Simulation summary

Crystal  Space group  Theory  Result
Ba5Co5O14  C2, no. 5  r2SCAN+U  Curie temperature 32 K; magnetic transition temperature from mean-field theory (MFT) 43 K; Curie-Weiss temperature θCW 30 K; energy span of the magnon dispersion 19 meV; magnon stiffness constant D 29 meV Å²; micromagnetic exchange stiffness 0.32 pJ/m
Li2BiIrO6  R3, no. 146  r2SCAN  Curie temperature 279 K; magnetic transition temperature from mean-field theory (MFT) 349 K; Curie-Weiss temperature θCW 349 K; energy span of the magnon dispersion 117 meV; magnon stiffness constant D 431 meV Å²; micromagnetic exchange stiffness 3.2 pJ/m
Na2LiCrBr6  R3, no. 146  r2SCAN+U+rVV10  Curie temperature 4.8 K; magnetic transition temperature from mean-field theory (MFT) 6.3 K; Curie-Weiss temperature θCW 6.3 K; energy span of the magnon dispersion 1.5 meV; magnon stiffness constant D 8.8 meV Å²; micromagnetic exchange stiffness 0.04 pJ/m
RbPtF6  P-1, no. 2  r2SCAN  Curie temperature 20 K; magnetic transition temperature from mean-field theory (MFT) 32 K; Curie-Weiss temperature θCW 32 K; energy span of the magnon dispersion 33 meV; magnon stiffness constant D 51 meV Å²; micromagnetic exchange stiffness 0.16 pJ/m
TiCr2Mn  F-43m  r2SCAN  Curie temperature 2000 K; magnetic transition temperature from mean-field theory (MFT) 2870 K; Curie-Weiss temperature θCW -2640 K
RhPd3Pt4  I4/mmm, no. 139  r2SCAN  Curie temperature 223 K; magnetic transition temperature from mean-field theory (MFT) 318 K; Curie-Weiss temperature θCW 262 K; energy span of the magnon dispersion 705 meV
LiAc2MoO6  P21/c, no. 14  r2SCAN+U  Curie temperature 9.3 K; magnetic transition temperature from mean-field theory (MFT) 12 K; Curie-Weiss temperature θCW 12 K; energy span of the magnon dispersion 8.7 meV; magnon stiffness constant D 32 meV Å²; micromagnetic exchange stiffness 0.10 pJ/m
Rb6(AsF6)F6  R-3, no. 148  r2SCAN  Curie temperature 28 K; magnetic transition temperature from mean-field theory (MFT) 46 K; Curie-Weiss temperature θCW 46 K; energy span of the magnon dispersion 239 meV
RbTl3Mn2Cl9  P-3m1, no. 164  r2SCAN  Curie temperature 196 K; magnetic transition temperature from mean-field theory (MFT) 445 K; Curie-Weiss temperature θCW 445 K; energy span of the magnon dispersion 83 meV
Ag6InF12  R-3  r2SCAN  Curie temperature 88 K; magnetic transition temperature from mean-field theory (MFT) 178 K; Curie-Weiss temperature θCW 178 K; energy span of the magnon dispersion 394 meV; magnon stiffness constant D 227 meV Å²; micromagnetic exchange stiffness 0.97 pJ/m